Computed values

compound & symmetry & method & r2SCAN Reuss-averaged bulk modulus at room temperature [GPa] \\
\hline
Pr4CoNi & Pmc2_1 & r²SCAN, Reuss's bound at 300 K & 44.2 \\